DFT results

r²SCAN+rVV10 predicts that trigonal Ag2BaS2(0001)/SiC(110) (F-43m) has a work of separation of 1.15 J m-2, a shortest interatomic distance across the interface of 2.19 Å and an interface dipole of -0.56 eV.
r²SCAN+rVV10 predicts that tetragonal La2O2Te(101)/SnSe(100) (Pnma) has a work of separation of 0.621 J m-2, a shortest interatomic distance across the interface of 2.98 Å and an interface dipole of -1.43 eV.
r²SCAN+rVV10 gives orthorhombic Ta3N5(110)/scheelite CaWO4(001) a work of separation of 0.95 J m-2, a shortest interatomic distance across the interface of 2.03 Å and an interface dipole of 0.34 eV.
r²SCAN+rVV10 predicts that fcc Cu(100)/orthorhombic Sr3Sn2O7(100) (remark: this method failed a lab check: work of separation) has a work of separation of 0.93 J m-2.
r²SCAN+rVV10 predicts that orthorhombic SrHfO3(101)/cubic SrO(100) has a work of separation of 1.17 J m-2, a shortest interatomic distance across the interface of 2.20 Å and an interface dipole of 2.24 eV.
r²SCAN+rVV10 predicts that I4/mcm CoSn2(110) on Fd-3m YRh2(111) has a work of separation of 3.62 J m-2, a shortest interatomic distance across the interface of 2.51 Å and a contact potential of 1.13 eV.
r²SCAN+rVV10 gives γ′-Cu3Al(100)/tetragonal CoSn2(110) a work of separation of 2.25 J m-2, a shortest interatomic distance across the interface of 2.49 Å and a contact potential of 0.426 eV.
r²SCAN+rVV10 gives I41/amd Sn(101) on I4/mcm V5Si3(101) a work of separation of 2.71 J m-2, a shortest interatomic distance across the interface of 2.70 Å and a contact potential of 0.21 eV.
r²SCAN+rVV10 predicts that tetragonal ZrS(001)/L21 Co2FeAl(100) has a work of separation of 2.28 J m-2, a shortest interatomic distance across the interface of 2.09 Å and a contact potential of -0.89 eV.
r²SCAN+rVV10 gives Pnma Sb2S3(100) on Ia-3 La2O3(110) a work of separation of 0.646 J m-2, a shortest interatomic distance across the interface of 1.99 Å and an interface dipole of 1.71 eV.
r²SCAN+rVV10 gives Cm ScAl3N4(010) [wurtzite (11-20)] on R-3 CaPdF6(01-12) a work of separation of 3.58 J m-2, a shortest interatomic distance across the interface of 1.73 Å and an interface dipole of -1.78 eV.
r²SCAN+rVV10 gives tetragonal TiAl3(001)/tetragonal Cu2HgGeS4(001) (remark: this method failed a lab check: work of separation) a work of separation of 2.21 J m-2.
r²SCAN+rVV10 gives monoclinic Bi2Se3O10(110)/fluorite ThO2(111) a work of separation of 0.55 J m-2, a shortest interatomic distance across the interface of 2.11 Å and an interface dipole of 0.62 eV.
r²SCAN+rVV10 predicts that trigonal SnS2(0001)/hexagonal MoS2(0001) has a work of separation of 0.267 J m-2, a shortest interatomic distance across the interface of 3.45 Å and an interface dipole of -0.0387 eV.
r²SCAN+rVV10 predicts that In(101) deposited on KTaO3(110) (cubic perovskite structure) (remark: this method failed a lab check: a work of adhesion's change between two substrates) has a work of separation of 0.51 J m-2, a W_adh (upper limit 2 × metal surface energy) of 0.51 J m-2 and an equilibrium contact angle of 91 °.
r²SCAN+rVV10 gives Fe(110) on B-ended ScB2(11−21) (aluminium diboride structure) a work of separation of 4.68 J m-2, a W_adh (upper limit 2 × metal surface energy) of 4.68 J m-2, an equilibrium contact angle of 50 ° and an interfacial separation of 1.37 Å.
r²SCAN+rVV10 predicts that orthorhombic YCuS2(100)/tetragonal Ba3TiS5(001) has a work of separation of 0.926 J m-2, a shortest interatomic distance across the interface of 2.23 Å and an interface dipole of 0.628 eV.
r²SCAN+rVV10 gives tetragonal CoGa3(100)/cubic CuI(110) (remark: this method failed a lab check: work of separation) a work of separation of 1.02 J m-2.
r²SCAN+rVV10 predicts that hexagonal NbSi2(0001)/hexagonal BN(0001) (remark: this method failed a lab check: work of separation) has a work of separation of 0.49 J m-2.
r²SCAN+rVV10 predicts that cubic ScPt3(111)/hexagonal Ta2GaC(0001) has a work of separation of 5.17 J m-2, a shortest interatomic distance across the interface of 2.56 Å and a contact potential of -0.106 eV.
r²SCAN+rVV10 predicts that cubic Fe4N(110)/cubic Cu3NbSe4(110) (remark: this method failed a lab check: work of separation) has a work of separation of 1.65 J m-2.
r²SCAN+rVV10 gives delafossite PtCoO2(0001)/layered antiperovskite Na4OI2(001), lattice match 2 (remark: this method failed a lab check: work of separation) a work of separation of 1.20 J m-2.
r²SCAN+rVV10 predicts that fcc Al(111)/C49 ZrSi2(021) has a work of separation of 2.01 J m-2, a shortest interatomic distance across the interface of 2.42 Å and a contact potential of -0.801 eV.
r²SCAN+rVV10 predicts that monoclinic Pd7Se2(10-1)/hexagonal WC(10-11), lattice match 3 has a work of separation of 3.76 J m-2, a shortest interatomic distance across the interface of 2.10 Å and a contact potential of 0.695 eV.
r²SCAN+rVV10 predicts that Pm-3m MgPd(110) on Fm-3m PbSe(110) (remark: this method failed a lab check: work of separation) has a work of separation of 1.21 J m-2.
r²SCAN+rVV10 gives orthorhombic Ge2ON2(110)/orthorhombic MgSiN2(010) a work of separation of 4.00 J m-2, a shortest interatomic distance across the interface of 1.79 Å and an interface dipole of -0.0306 eV.
r²SCAN+rVV10 predicts that hexagonal Mg(0001)/cubic CoSi2(110), lattice match 3 has a work of separation of 2.21 J m-2, a shortest interatomic distance across the interface of 2.50 Å and a contact potential of -1.17 eV.
r²SCAN+rVV10 gives P21/c La2Si2O7(001) on P4/nmm LaCuOS(001) a work of separation of 1.02 J m-2, a shortest interatomic distance across the interface of 1.89 Å and an interface dipole of -0.93 eV.
r²SCAN+rVV10 gives tetragonal Sn(101)/orthorhombic NbB(001) a work of separation of 2.60 J m-2, a shortest interatomic distance across the interface of 2.27 Å and a contact potential of 0.750 eV.
r²SCAN+rVV10 predicts that Ru(0001) deposited on YAlO3(100) (orthorhombic perovskite structure) (remark: this method failed a lab check: a work of adhesion's change between two substrates) has a work of separation of 1.59 J m-2, a W_adh (upper limit 2 × metal surface energy) of 1.59 J m-2 and an equilibrium contact angle of 121 °.
r²SCAN+rVV10 gives bcc Nb(110)/cubic BAs(110) (remark: this method failed a lab check: work of separation) a work of separation of 3.97 J m-2.
r²SCAN+rVV10 gives P63mc CdSe(11-20) on Pnma Ca2Si(001) a work of separation of 1.12 J m-2, a shortest interatomic distance across the interface of 2.43 Å and an interface dipole of 1.52 eV.